Calculated properties

- NiMnO3 (R3, no. 146): DFT (PBEsol) unit-cell volume (hexagonal axes) 273.7 Å³, number of atoms in the cell 30
- Na5AsS4Cl2 (Amm2): r2SCAN+rVV10 unit-cell volume (24 atoms) 579.1 Å³